Computed values

r2SCAN run on Ti3Mo3C2N4 (P-3m1) finished: unit cell volume = 121.9 Å³, number of atoms in the cell = 12
BLYP run on Sc2C3N6 (C2/m, no. 12) finished: unit cell volume (22 atoms) = 255.1 Å³
r2SCAN+U run on MnFe2GaO6 (P-1, no. 2) finished: unit cell volume (20 atoms) = 201.4 Å³
HSE06+D3 run on Li2CdSiTe4 (I-4) finished: unit cell volume = 459.7 Å³, number of formula units Z = 2, volume per atom = 28.73 Å³
PBE run on B5N2P2As (Cm, no. 8) finished: unit cell volume (Z = 2) = 192.5 Å³
r2SCAN run on La3PtGa5O14 (P321, no. 150) finished: unit cell volume (Z = 1) = 304.5 Å³
r2SCAN run on Dy3Ni3Ga8 (Immm, no. 71) finished: unit cell volume (28 atoms) = 470.7 Å³, volume per atom = 16.81 Å³
CHGNet 0.3.0 (machine-learned potential) run on RhCo3 (P-6m2, no. 187) finished: unit cell volume = 47.80 Å³, number of atoms in the cell = 4
r2SCAN run on TiNb2O6 (Pmn21) finished: unit cell volume (18 atoms) = 204.3 Å³
rVV10 run on C2H12Ga2N2 (P2_1/c, no. 14) finished: unit cell volume = 340.8 Å³, number of formula units Z = 2
r2SCAN run on Ti6C2ON3 (C2/m, no. 12) finished: unit cell volume = 234.5 Å³, number of atoms in the cell = 24
PBE run on Ag5PdSn2 (Pmm2, no. 25) finished: unit cell volume (8 atoms) = 150.5 Å³, volume per atom = 18.81 Å³
r2SCAN run on Sr2IrRhZn4 (Amm2, no. 38) finished: unit cell volume (16 atoms) = 340.9 Å³
PET-OMat-S+D3(BJ) (machine-learned potential) run on Sc2STe2 (Cm, no. 8) finished: unit cell volume (Z = 4) = 508.7 Å³
SevenNet-0 (machine-learned potential) run on wolframite-type manganese molybdate (P2/c, no. 13) (remark: not the ground state) finished: unit cell volume = 144.0 Å³, number of atoms in the cell = 12, volume per atom = 12.00 Å³
GAM run on V3Hf3GeSi2 (P-62m, no. 189) finished: unit cell volume = 144.1 Å³, number of atoms in the cell = 9